Computed values

1. Y₂CH₂ (P3̄m1): HSE06 + SOC intrinsic a-axis thermopower at 300 K -28 μV K⁻¹, intrinsic a-axis thermopower at 600 K -29 μV K⁻¹, intrinsic a-axis thermopower at 900 K -27 μV K⁻¹, intrinsic Seebeck coefficient along the c axis at 300 K -38 μV K⁻¹, intrinsic Seebeck coefficient along the c axis at 600 K -47 μV K⁻¹, intrinsic Seebeck coefficient along the c axis at 900 K -50 μV K⁻¹
2. Ag₂GeTe₃ (Cc): HSE06 + SOC thermoelectric power of the undoped crystal along its lowest-resistivity direction at 300 K -267 μV K⁻¹, thermoelectric power of the undoped crystal along its lowest-resistivity direction at 600 K -126 μV K⁻¹, thermoelectric power of the undoped crystal along its lowest-resistivity direction at 900 K -41 μV K⁻¹, intrinsic Seebeck coefficient along the second most conductive axis at 300 K -336 μV K⁻¹, intrinsic Seebeck coefficient along the second most conductive axis at 600 K -170 μV K⁻¹, intrinsic Seebeck coefficient along the second most conductive axis at 900 K -149 μV K⁻¹
3. Zn₂SnTe₄ (P4̄2m): r2SCAN + SOC (remark: The undoped crystal's own electrons and holes change the coefficient by 10 μV/K or more up to 10¹⁹ per cm³ at 300 K, up to 10²⁰ at 600 K and up to 10²⁰ at 900 K, and the second set's often at heavier doping and lower temperature too. Those values, of which some even have their sign reversed, hang on the gap, and on giving electrons and holes the same relaxation time. r2SCAN usually makes a gap too narrow. HSE06 gives these bands a gap of 0.19 eV) intrinsic a-axis thermopower at 300 K -75 μV K⁻¹, intrinsic a-axis thermopower at 600 K -66 μV K⁻¹, intrinsic a-axis thermopower at 900 K -59 μV K⁻¹, intrinsic Seebeck coefficient along the c axis at 300 K -52 μV K⁻¹, intrinsic Seebeck coefficient along the c axis at 600 K -53 μV K⁻¹, intrinsic Seebeck coefficient along the c axis at 900 K -45 μV K⁻¹
4. WO₃ (Pbcm): r2SCAN + SOC intrinsic Seebeck coefficient at 900 K -618 μV K⁻¹
5. HgCd₃Se₄ (P4̄3m): r2SCAN + SOC (remark: The undoped crystal's own electrons and holes change the coefficient by 10 μV/K or more up to 10¹⁸ per cm³ at 600 K and up to 10¹⁹ at 900 K, and the second set's often at heavier doping and lower temperature too. Those values, of which some even have their sign reversed, hang on the gap, and on giving electrons and holes the same relaxation time. r2SCAN usually makes a gap too narrow. HSE06 gives these bands a gap of 0.94 eV) intrinsic Seebeck coefficient at 300 K -681 μV K⁻¹, intrinsic Seebeck coefficient at 600 K -334 μV K⁻¹, intrinsic Seebeck coefficient at 900 K -217 μV K⁻¹
6. Pb₃O₄ (P4₂/mbc): r2SCAN + SOC intrinsic a-axis thermopower at 900 K -605 μV K⁻¹, intrinsic Seebeck coefficient along the c axis at 900 K -507 μV K⁻¹
7. Hg₂GeSiP₄ (I4̄): HSE06 + SOC intrinsic Seebeck coefficient at 900 K -428 μV K⁻¹
8. orthorhombic SnS (Pnma): r2SCAN + SOC (remark: The undoped crystal's own electrons and holes change the coefficient by 10 μV/K or more up to 10¹⁸ per cm³ at 900 K, and the second set's often at heavier doping and lower temperature too. Those values hang on the gap, and on giving electrons and holes the same relaxation time. r2SCAN usually makes a gap too narrow. HSE06 gives these bands a gap of 1.17 eV) intrinsic Seebeck coefficient at 600 K -313 μV K⁻¹, intrinsic Seebeck coefficient at 900 K -236 μV K⁻¹
9. Ag2HgGeTe2S2 (Fmm2): r2SCAN + SOC (remark: The undoped crystal's own electrons and holes change the coefficient by 10 μV/K or more up to 10¹⁹ per cm³ at 300 K, up to 10²⁰ at 600 K and up to 10²⁰ at 900 K, and the second set's often at heavier doping and lower temperature too. Those values, of which some even have their sign reversed, hang on the overlap, and on giving electrons and holes the same relaxation time. r2SCAN can close a real gap. HSE06 gives these bands a gap of 0.43 eV) intrinsic Seebeck coefficient at 300 K -31 μV K⁻¹, intrinsic Seebeck coefficient at 600 K -40 μV K⁻¹, intrinsic Seebeck coefficient at 900 K -48 μV K⁻¹
10. La₂ZrS₅ (Pnma): HSE06 + SOC intrinsic a-axis thermopower at 900 K -304 μV K⁻¹, intrinsic b-axis thermopower at 900 K -74 μV K⁻¹, intrinsic Seebeck coefficient along the c axis at 900 K 65 μV K⁻¹
11. Ca₄P₂Se (Fd3̄m): r2SCAN + SOC intrinsic Seebeck coefficient at 900 K -598 μV K⁻¹
12. LaMg₃Sb₃ (R3̄): r2SCAN + SOC (remark: The undoped crystal's own electrons and holes change the coefficient by 10 μV/K or more up to 10¹⁸ per cm³ at 900 K, and the second set's often at heavier doping and lower temperature too. Those values hang on the gap, and on giving electrons and holes the same relaxation time. r2SCAN usually makes a gap too narrow. HSE06 gives these bands a gap of 0.97 eV) intrinsic a-axis thermopower at 600 K -267 μV K⁻¹, intrinsic a-axis thermopower at 900 K -169 μV K⁻¹, intrinsic Seebeck coefficient along the c axis at 600 K 801 μV K⁻¹, intrinsic Seebeck coefficient along the c axis at 900 K 568 μV K⁻¹
13. WH (P6₃/mmc): r2SCAN + SOC (remark: The undoped crystal's own electrons and holes change the coefficient by 10 μV/K or more up to 10²¹ per cm³ at 300 K, up to 10²¹ at 600 K and up to 10²¹ at 900 K, and the second set's often at heavier doping and lower temperature too. Those values hang on the overlap, and on giving electrons and holes the same relaxation time. r2SCAN can close a real gap) intrinsic a-axis thermopower at 300 K -4 μV K⁻¹, intrinsic a-axis thermopower at 600 K -5 μV K⁻¹, intrinsic a-axis thermopower at 900 K -5 μV K⁻¹, intrinsic Seebeck coefficient along the c axis at 300 K 3 μV K⁻¹, intrinsic Seebeck coefficient along the c axis at 600 K 6 μV K⁻¹, intrinsic Seebeck coefficient along the c axis at 900 K 7 μV K⁻¹
14. Sn5TeSe4 (C2/m): r2SCAN + SOC (remark: The undoped crystal's own electrons and holes change the coefficient by 10 μV/K or more up to 10¹⁸ per cm³ at 300 K, up to 10¹⁹ at 600 K and up to 10²⁰ at 900 K, and the second set's often at heavier doping and lower temperature too. Those values, of which some even have their sign reversed, hang on the gap, and on giving electrons and holes the same relaxation time. r2SCAN usually makes a gap too narrow. HSE06 gives these bands a gap of 0.14 eV) intrinsic Seebeck coefficient at 300 K -80 μV K⁻¹, intrinsic Seebeck coefficient at 600 K -28 μV K⁻¹, intrinsic Seebeck coefficient at 900 K 1 μV K⁻¹
15. marcasite FeTe₂: r2SCAN + SOC (remark: The undoped crystal's own electrons and holes change the coefficient by 10 μV/K or more up to 10¹⁹ per cm³ at 600 K and up to 10²⁰ at 900 K, and the second set's often at heavier doping and lower temperature too. Those values hang on the gap, and on giving electrons and holes the same relaxation time. r2SCAN usually makes a gap too narrow) intrinsic Seebeck coefficient along the c axis at 300 K 550 μV K⁻¹, intrinsic Seebeck coefficient along the c axis at 600 K 267 μV K⁻¹, intrinsic Seebeck coefficient along the c axis at 900 K 144 μV K⁻¹
16. PtSnS₄ (P2/m): r2SCAN + SOC (remark: The undoped crystal's own electrons and holes change the coefficient by 10 μV/K or more up to 10¹⁸ per cm³ at 900 K, and the second set's often at heavier doping and lower temperature too. Those values hang on the gap, and on giving electrons and holes the same relaxation time. r2SCAN usually makes a gap too narrow. HSE06 gives these bands a gap of 1.82 eV) thermoelectric power of the undoped crystal along its lowest-resistivity direction at 600 K 242 μV K⁻¹, thermoelectric power of the undoped crystal along its lowest-resistivity direction at 900 K 90 μV K⁻¹, intrinsic Seebeck coefficient along the second most conductive axis at 600 K -468 μV K⁻¹, intrinsic Seebeck coefficient along the second most conductive axis at 900 K -188 μV K⁻¹, undoped Seebeck coefficient along the third-best conducting direction at 600 K -786 μV K⁻¹, undoped Seebeck coefficient along the third-best conducting direction at 900 K -533 μV K⁻¹